Ti₂Al₀.₇₅Ga₀.₂₅C (space group #194), statistically disordered mixed crystal | r2SCAN | atomic volume 13.8 Å3/atom
Sc5Al3C (space group P63/mcm) | r2SCAN | atomic volume 19.6 Å3/atom
Cd₂OSe (space group #36) | r2SCAN | atomic volume 20.3 Å3/atom
Cs₂Li₂ThTe₄ (space group #12) | r²SCAN+rVV10 | atomic volume 36.2 Å3/atom